Computed values

compound; space group; theory; remark; magnetic moment [μB per formula unit]
Ag6GeSi2O9; P212121; r2SCAN meta-GGA; -; 0.00
K2Ca(SeO3)2; R-3m, rhombohedral; r2SCAN+rVV10; -; 0.00
Mn2TiO6; Pm, monoclinic; r2SCAN+rVV10; -; 0.00
rock-salt SnS; Fm-3m; r2SCAN+rVV10; -; 0.00
CuCrP2Se6; C2, monoclinic; r2SCAN+rVV10; the magnetic order is undecided; 3.0
LiGd4H3Br8; Pm; r2SCAN meta-GGA; -; 0.00
Mn4Co8ZnIn3; Pm-3m, cubic; DFT-LDA; another spin order may be lower; 15.83
Fe2AgGa3; P4/mmm, tetragonal; PBEsol+SOC; another spin order may be lower; 0.79
cubic Laves phase TaCo2; -; DFT-LDA; -; 0.00
Tl2Cd3Te4; P4_2/nnm, tetragonal; r2SCAN+rVV10; -; 0.00
RbBa2Sr2Ca2H5S4; Ccce, orthorhombic; r2SCAN meta-GGA; -; 0.00
MnRu2Se5; P2_1, monoclinic; r2SCAN meta-GGA; -; 0.00
FeCo4Si; C2/m; DFT (PBEsol); another spin order may be lower; 7.62
Ru9Zn7Sb8; Fm-3m; r2SCAN meta-GGA; -; 0.00
KScRu2O6; Amm2, orthorhombic; r2SCAN meta-GGA; another spin order may be lower; 4.00
BiScCr2O6; R3, rhombohedral; r2SCAN+U; -; 0.00
CsPb2I5; Cmmm, orthorhombic; r2SCAN+rVV10; -; 0.00
brownmillerite-type Sr2ScFeO5; -; r2SCAN meta-GGA; -; 0.00
Co2Pt7; P-31m; SCAN+rVV10; -; 5.81
Cs2AgCl4; P4/mmm, tetragonal; HSEsol; -; 0.00
NiCuSi2; I-4m2, tetragonal; r2SCAN meta-GGA; -; 0.00
MgGaCl3; R3m, rhombohedral; r2SCAN+rVV10; -; 0.00
SmPd2Al3; P6/mmm; r2SCAN meta-GGA; 4f moments left out; 0.00
HfTiMnFe; P4mm, tetragonal; r2SCAN meta-GGA; -; 2.7
ScTiO3; Cc, monoclinic; HSE06 hybrid DFT; -; 0.00
IrCo3Ni2; Amm2, orthorhombic; r2SCAN meta-GGA; -; 7.67
NiZnGa; P4_2/mmc, tetragonal; r2SCAN+rVV10; -; 0.00
NiAs-type CrTe; -; r2SCAN meta-GGA; -; 3.89
Fe3B; I-42m; HSE06 hybrid DFT; -; 7.71
lacunar spinel GaNb4S8; -; HSEsol; -; 0.00
Sr3Fe2OsO9; P-3m1, trigonal; r2SCAN+U; -; 0.00
TbHg3; P6_3/mmc, hexagonal; r2SCAN meta-GGA; 4f moments left out; 0.00